Computed values

V3GaO6 (space group R3, rhombohedral) / HISS / cell volume (hexagonal axes) 298.2 Å³ / number of atoms in the cell 30
LiCu3In2 (space group P6_3/mmc, hexagonal) / MACE-MPA-0 (machine-learned potential) / unit cell volume (Z = 2) 224.9 Å³
Li2Mg2SbP (space group P4mm, tetragonal) / DFT-LDA / cell volume (6 atoms) 121.9 Å³ / volume per atom 20.31 Å³
InGa3P3As (space group R3m, rhombohedral) / SevenNet-l3i5 (machine-learned potential) / cell volume V (hexagonal axes) 549.0 Å³ / number of atoms in the cell 24 / volume per atom 22.88 Å³